Crystal, Symmetry, Case, Method, Longest distance from Se to its first shell of neighbours [Å], Strain normal to the (100) plane [%]
BiSbSTeSe, Cm, (100) plane strained biaxially by -1%, r2SCAN+D3(BJ), 3.120, 1.050